DFT results

Task: estimate the HSE06 result for WIr [P4/nmm, tetragonal].
Answer: unit cell volume 119.5 Å³ and number of formula units Z 4

Task: estimate the r2SCAN result for Na2Se [P-62m].
Answer: unit cell volume (Z = 3) 213.0 Å³

Task: estimate the r2SCAN result for CdZnS2 [I-42d, tetragonal].
Answer: unit cell volume (16 atoms) 356.3 Å³ and volume per atom 22.27 Å³

Q: What does r2SCAN give for CsTi4O8 [C2/m, monoclinic]?
A: The unit cell volume (Z = 2) is 393.1 Å³.

Task: estimate the revPBE+D3 result for MnPSe3 [R-3, rhombohedral] (remark: D3 may have made this false).
Answer: unit cell volume (hexagonal axes) 637.5 Å³, number of formula units Z 6 and volume per atom 21.25 Å³

Q: What does r2SCAN give for LaZn12 [I4/mmm, tetragonal]?
A: The unit cell volume (26 atoms) is 408.7 Å³.

Task: estimate the SevenNet-0 (machine-learned potential) result for TaNb6In [Pm-3, cubic].
Answer: unit cell volume (Z = 1) 153.2 Å³ and volume per atom 19.15 Å³

Task: estimate the r2SCAN result for NaYIn2Br6 [R3, rhombohedral].
Answer: unit cell volume (hexagonal axes) 1033 Å³ and number of formula units Z 3